Simulation summary

compound, space group, theory, width of the hyperbolic range of photon energy [eV], chroma C*, lightness L*, redness a*, yellowness b*, least plasma energy over polarisations [eV]
Hf2Zn, "I4/mmm, no. 139", r²SCAN+rVV10, 0.00, 2, 77, -1, -2, 3.33
HfTiZnN, P63mc, DFT-r2SCAN, 0.00, 2, 76.6, 2, -1, 2.60